DFT results

1. YMn4Ga4Al4 (space group I4/mmm, No. 139): r²SCAN unit-cell volume 405.1 Å³, number of atoms in the cell 26
2. Ti2Co (space group I4/mcm): r²SCAN unit-cell volume 176.6 Å³, number of formula units Z 4
3. Ba(N3)Br (space group P4/nmm, No. 129): r²SCAN unit-cell volume (Z = 2) 217.5 Å³, volume per atom 21.75 Å³
4. InGaSc2N4 (space group P3m1, No. 156): GGA-PBE unit-cell volume 113.7 Å³, number of formula units Z 1
5. PbZn4Se3Te2 (space group R3m, No. 160): GGA-PBEsol unit cell volume (hexagonal axes) 807.1 Å³, number of atoms in the cell 30, volume per atom 26.90 Å³
6. CuGaS2 (space group P4/mmm, No. 123): GGA-PBEsol conventional cell volume (4 atoms) 61.17 Å³
7. double perovskite La2CoPtO6: r2SCAN+U unit-cell volume (20 atoms) 252.6 Å³
8. Ba2Ca(BO3)2 (space group C2/m, No. 12): r²SCAN conventional cell volume (22 atoms) 304.5 Å³
9. ordered Ta0.25Nb0.75N (space group P3m1, No. 156): LDA unit-cell volume 83.57 Å³, number of atoms in the cell 8
10. CoPd3Ge2Si2 (space group P4mm, No. 99): PET-OMat-S (machine-learned potential) unit cell volume (Z = 1) 115.6 Å³
11. Mn15Co (space group Cmmm, No. 65): r²SCAN (remark: doubtful) volume of the unit cell 432.2 Å³, number of formula units Z 2, volume per atom 13.50 Å³
12. huntite-type YGa3(BO3)4 (space group R32): r²SCAN unit-cell volume (hexagonal axes, Z = 3) 574.8 Å³, volume per atom 9.580 Å³
13. LiFeO2 (space group I-42d): PBE+U volume of the unit cell 181.6 Å³, number of formula units Z 4, volume per atom 11.35 Å³
14. Fr8Hg2As3P (space group Pm): PET-MAD-S 1.6 (machine-learned potential) unit cell volume (14 atoms) 663.8 Å³
15. Be3HgS4 (space group P-43m, No. 215): HSE cell volume 135.2 Å³, number of formula units Z 1, volume per atom 16.90 Å³
16. Y2Zn2Te (space group P-6m2, No. 187): r²SCAN volume of the unit cell (Z = 1) 122.0 Å³
17. rock-salt ScN: TPSS unit cell volume 91.79 Å³, number of atoms in the cell 8
18. Li2TlCeBr6 (space group R3, No. 146): r2SCAN+U cell volume (hexagonal axes) 917.4 Å³, number of formula units Z 3
19. RhAuCd4 (space group P4/mmm, No. 123): r2SCAN+SOC unit-cell volume 131.7 Å³, number of atoms in the cell 6
20. rock-salt CdS: GGA-PBEsol cell volume (8 atoms) 157.9 Å³
21. Gd8RhTa7O30(O2) (space group C2, No. 5): r²SCAN volume of the conventional unit cell (Z = 2) 1212 Å³
22. SrRhO6At (space group P312, No. 149): HSE unit-cell volume (9 atoms) 131.9 Å³
23. SnPt3S6Se2 (space group P3m1, No. 156): GFN1-xTB (tight binding) unit cell volume 204.0 Å³, number of atoms in the cell 12, volume per atom 17.00 Å³
24. BaSrHf2O6 (space group P4/mmm): GGA-PBE unit-cell volume 145.0 Å³, number of atoms in the cell 10
25. RbHg2UI6 (space group R-3, No. 148): r2SCAN+U cell volume (hexagonal axes, 30 atoms) 1431 Å³, volume per atom 47.71 Å³
26. HfZrTiGeO8 (space group I-4, No. 82): PET-MAD-S 1.6 (machine-learned potential) unit cell volume 252.6 Å³, number of atoms in the cell 24
27. AlGaO3 (space group R32, No. 155): LDA unit cell volume (hexagonal axes, 30 atoms) 269.0 Å³, volume per atom 8.967 Å³
28. SrMn2As2 (space group P-3m1, No. 164): LDA unit cell volume (5 atoms) 98.35 Å³
29. Ti2V4C5 (space group P3_112, No. 151): r²SCAN unit cell volume 333.3 Å³, number of formula units Z 3
30. Mg4Zn3HgF8 (space group R-3m, No. 166): r²SCAN unit-cell volume (hexagonal axes, 48 atoms) 779.8 Å³, volume per atom 16.25 Å³
31. MnSeO3 (space group Pnma, No. 62): GGA-PBEsol (remark: not the ground state) conventional cell volume 240.1 Å³, number of formula units Z 4
32. Ti6ZnIn (space group P4/mmm): r²SCAN unit cell volume 137.1 Å³, number of formula units Z 1, volume per atom 17.14 Å³